First-principles data

Substitutional fluorine on the tellurium site (F_Te) in monoclinic Cu2HfTe3 (C2/m, #12) (4i site at (0.42, 0, 0.64)) was studied in r2SCAN with HSE06 band edges, where its transition level above valence band (+1/0) equals 0.49 eV and its transition level below conduction band (+1/0) equals 0.06 eV.
F on S's site in Cu2MgSiS4 (Pmn21) (site 2a at 0 0.36 0.89) was studied in r2SCAN with HSE06 band edges, where its transition level above valence band (+1/-1) equals 1.72 eV and its transition level below conduction band (+1/-1) equals 1.35 eV.
Substitutional nitrogen on the sulfur site (N_S) in hexagonal W2MoSe2S4 (P-6m2, #187) (2h position, fractional coordinates 1/3, 2/3, 0.41) was studied in r2SCAN+rVV10 with HSE06 band edges, where its transition level above valence band (0/-1) equals 0.34 eV and its transition level below conduction band (0/-1) equals 1.14 eV.
Within PBE0, a fluorine–carbon defect pair (F_O–C_O) in alpha-quartz SiO2 (remark: C_O–F_O(0) has rearranged away from the named sites; C_O–F_O(-1) has rearranged away from the named sites) is found to have a transition level above valence band (0/-1) of 4.84 eV.
Substitutional fluorine on the tellurium site (F_Te) in marcasite-type RuTe2 was studied in r2SCAN with HSE06 band edges, where its transition level above valence band (+1/0) equals 0.14 eV, its transition level below conduction band (+1/0) equals 0.94 eV, its transition level above valence band (0/-1) equals 0.38 eV and its transition level below conduction band (0/-1) equals 0.69 eV.
Substitutional aluminum on the zinc site (Al_Zn) in cubic Zn2Ti3O8 (P4_332, #212) was studied in HSE06 hybrid DFT (remark: further charges may be stable), where its transition level above valence band (+1/0) equals 4.00 eV and its transition level below conduction band (+1/0) equals 0.42 eV.
A vacancy on the nitrogen sublattice (V_N) in tetragonal Mg3BN3 (P4/mmm, #123) (Wyckoff position 1c at (0.5, 0.5, 0)) was studied in DD-RSH-CAM (remark: further charges may be stable), where its transition level above valence band (+3/+2) equals 0.60 eV, its transition level below conduction band (+3/+2) equals 1.28 eV, its transition level above valence band (+2/+1) equals 1.22 eV, its transition level below conduction band (+2/+1) equals 0.65 eV, its transition level above valence band (+1/0) equals 1.85 eV and its transition level below conduction band (+1/0) equals 0.02 eV.
Substitutional nitrogen on the tellurium site (N_Te) in monoclinic Ag2CdSiTeSe3 (Cm, #8) was studied in r2SCAN+rVV10 with HSE06 band edges, where its transition level above valence band (0/-1) equals 0.10 eV and its transition level below conduction band (0/-1) equals 1.11 eV.
Substitutional sulfur on the oxygen site (S_O) in hexagonal GeO2 was studied in r2SCAN with HSE06 band edges (remark: further charges may be stable), where its transition level above valence band (+4/+3) equals 1.22 eV, its transition level below conduction band (+4/+3) equals 4.24 eV, its transition level above valence band (+3/+1) equals 1.34 eV, its transition level below conduction band (+3/+1) equals 4.13 eV, its transition level above valence band (+1/0) equals 1.70 eV and its transition level below conduction band (+1/0) equals 3.77 eV.
Within HSE06 hybrid DFT, an Al-for-Ga substitution (Al_Ga) in amorphous InGaZnO4 (average over sites) (remark: this method failed its lab check; a learned potential made the glass) is found to have a transition level above valence band (+1/0) of 0.38 eV and a transition level below conduction band (+1/0) of 2.31 eV.
Zn on S's site in wurtzite ZnS (P63mc) was studied in HSE06 hybrid DFT, where its transition level above valence band (+2/+1) equals 1.98 eV, its transition level below conduction band (+2/+1) equals 1.45 eV, its transition level above valence band (+1/0) equals 2.09 eV, its transition level below conduction band (+1/0) equals 1.34 eV, its transition level above valence band (0/-1) equals 2.83 eV and its transition level below conduction band (0/-1) equals 0.61 eV.
Within HSE06 hybrid DFT, Tb on Ag's site in orthorhombic AgInS2 (remark: further charges may be stable; 4f levels left out) is found to have a transition level above valence band (+2/+1) of 1.51 eV, a transition level below conduction band (+2/+1) of 0.10 eV, a transition level above valence band (+1/0) of 1.58 eV and a transition level below conduction band (+1/0) of 0.02 eV.
Substitutional gallium on the germanium site (Ga_Ge) in monoclinic GeAs2O4 (P2_1/c, #14) was studied in r2SCAN with HSE06 band edges, where its transition level above valence band (+1/0) equals 1.54 eV, its transition level below conduction band (+1/0) equals 2.44 eV, its transition level above valence band (0/-1) equals 1.74 eV and its transition level below conduction band (0/-1) equals 2.24 eV.
Within r2SCAN+rVV10 with HSE06 band edges, hydrogen in an interstitial position (H_i) in triclinic Sn(IO3)4 (P-1, #2) (remark: further charges may be stable) is found to have a transition level above valence band (+1/-1) of 2.78 eV and a transition level below conduction band (+1/-1) of 1.43 eV.
Within r2SCAN+rVV10 with HSE06 band edges, La on Sr's site in SrMg2Sb2 (P-3m1) is found to have a transition level above valence band (+1/0) of 1.48 eV and a transition level below conduction band (+1/0) of 0.02 eV.
Within r2SCAN with HSE06 band edges, a vacancy on the silicon sublattice (V_Si) in wollastonite (CaSiO3) (P-1, #2) (2i site at (0.23, 0.55, 0.32)) (remark: further charges may be stable) is found to have a transition level above valence band (+2/+1) of 0.90 eV, a transition level below conduction band (+2/+1) of 5.76 eV, a transition level above valence band (+1/0) of 1.53 eV, a transition level below conduction band (+1/0) of 5.13 eV, a transition level above valence band (0/-1) of 2.16 eV and a transition level below conduction band (0/-1) of 4.50 eV.
Within r2SCAN+rVV10 with HSE06 band edges, Ce on Bi's site in tetradymite (Bi2Te2S) (R-3m) (remark: further charges may be stable) is found to have a transition level above valence band (+1/0) of 0.12 eV and a transition level below conduction band (+1/0) of 0.66 eV.
A gallium antisite on the strontium site (Ga_Sr) in SrGa2Si2O8 feldspar was studied in HSE06 hybrid DFT, where its transition level above valence band (+1/-1) equals 3.22 eV and its transition level below conduction band (+1/-1) equals 2.64 eV.
Within r2SCAN+rVV10 with HSE06 band edges, a vacancy on the bismuth sublattice (V_Bi) in monoclinic AgBi2Se3Cl (P2_1/m, #11) (crystallographic site 2e, x/a = 0.19, y/b = 0.25, z/c = 0.93) is found to have a transition level above valence band (+1/-3) of 0.42 eV and a transition level below conduction band (+1/-3) of 0.68 eV.
Within r2SCAN with HSE06 band edges, substitutional bromine on the sulfur site (Br_S) in antifluorite Na2S (Fm-3m, #225) is found to have a transition level above valence band (+1/0) of 3.42 eV and a transition level below conduction band (+1/0) of 0.11 eV.
Within DD-RSH-CAM, substitutional lithium on the zinc site (Li_Zn) in orthorhombic ordered Mg0.5Zn0.5Se (Pmn2_1, #31) (remark: further charges may be stable) is found to have a transition level above valence band (+1/0) of 0.47 eV, a transition level below conduction band (+1/0) of 3.30 eV, a transition level above valence band (0/-1) of 0.61 eV and a transition level below conduction band (0/-1) of 3.16 eV.
Lithium in an interstitial position (Li_i) in TiO2(B) (C2/m, #12) was studied in HSE06 hybrid DFT (remark: further charges may be stable), where its transition level above valence band (+1/0) equals 4.20 eV and its transition level below conduction band (+1/0) equals 0.18 eV.
Substitutional silicon on the gallium site (Si_Ga) in tetragonal ZnGa2S4 (P-42m, #111) was studied in DD-RSH-CAM (remark: further charges may be stable), where its transition level above valence band (+1/-1) equals 3.63 eV and its transition level below conduction band (+1/-1) equals 0.12 eV.
Substitutional sodium on the calcium site (Na_Ca) in cubic CaF2 was studied in HSE06 hybrid DFT (remark: further charges may be stable), where its transition level above valence band (+2/+1) equals 0.15 eV, its transition level below conduction band (+2/+1) equals 9.30 eV, its transition level above valence band (+1/0) equals 0.26 eV, its transition level below conduction band (+1/0) equals 9.19 eV, its transition level above valence band (0/-1) equals 1.22 eV and its transition level below conduction band (0/-1) equals 8.23 eV.
Substitutional nitrogen on the oxygen site (N_O) in double perovskite Sr2YSbO6 (crystallographic site 4e, x/a = 0.27, y/b = 0.7, z/c = 0.04) was studied in r2SCAN with HSE06 band edges, where its transition level above valence band (+1/0) equals 1.52 eV, its transition level below conduction band (+1/0) equals 4.25 eV, its transition level above valence band (0/-1) equals 2.52 eV and its transition level below conduction band (0/-1) equals 3.26 eV.
Within r2SCAN with HSE06 band edges, a vacancy on the phosphorus sublattice (V_P) in orthorhombic BaP10 (Cmc2_1, #36) (site at 0 0.45 0.94, multiplicity 4, Wyckoff letter a) (remark: further charges may be stable) is found to have a transition level above valence band (+1/-1) of 1.22 eV and a transition level below conduction band (+1/-1) of 0.73 eV.
Substitutional nitrogen on the oxygen site (N_O) in monoclinic LaTa3O9 (C2/m, #12) (8j site at (0.01, 0.24, 0.77)) was studied in r2SCAN with HSE06 band edges (remark: further charges may be stable), where its transition level above valence band (+3/+2) equals 1.07 eV, its transition level below conduction band (+3/+2) equals 2.73 eV, its transition level above valence band (+2/0) equals 1.42 eV, its transition level below conduction band (+2/0) equals 2.37 eV, its transition level above valence band (0/-1) equals 1.61 eV and its transition level below conduction band (0/-1) equals 2.18 eV.
Substitutional magnesium on the gallium site (Mg_Ga) in GaSb was studied in DD-RSH-CAM, where its transition level above valence band (0/-1) equals 0.02 eV and its transition level below conduction band (0/-1) equals 0.96 eV.
A copper antisite on the aluminum site (Cu_Al) in tetragonal AgCuAl2S4 (I-42m, #121) was studied in HSE06 hybrid DFT, where its transition level above valence band (-1/-2) equals 1.32 eV and its transition level below conduction band (-1/-2) equals 1.26 eV.
Substitutional carbon on the oxygen site (C_O) in stillwellite-type BaBPO5 (Wyckoff position 6c at (0.14, 0.32, 0.96)) was studied in HSE06 hybrid DFT, where its transition level above valence band (+2/+1) equals 1.68 eV, its transition level below conduction band (+2/+1) equals 5.85 eV, its transition level above valence band (-1/-2) equals 4.91 eV and its transition level below conduction band (-1/-2) equals 2.62 eV.
Within HSE06 hybrid DFT, F on Se's site in Y2Hf2O5Se2 (I4/mmm) is found to have a transition level above valence band (+1/0) of 3.06 eV and a transition level below conduction band (+1/0) of 0.04 eV.
A vacancy–carbon defect pair (V_B–C_B) in h-BN was studied in PBE0, where its transition level above valence band (0/-1) equals 2.99 eV and its transition level above valence band (-1/-2) equals 4.39 eV.